Calculated properties

We ran optB88-vdW on Ni2GaSnAl in P21/m (remark: doubtful: it includes the strain energy of another functional's geometry) and found that its total energy with respect to the P2/m-ordered phase is 1.986 meV atom⁻¹.

When MgPbSn2Te4 in Cmmm is calculated with PET-OMAD-S (machine-learned potential), the total energy with respect to the P2/m-ordered phase is -17.09 meV atom⁻¹.